r²SCAN gives HfIn₆Rh₄Sc₅ [Amm2, #38] a mean Sc–neighbor distance (12 nearest neighbors) of 3.041 Å.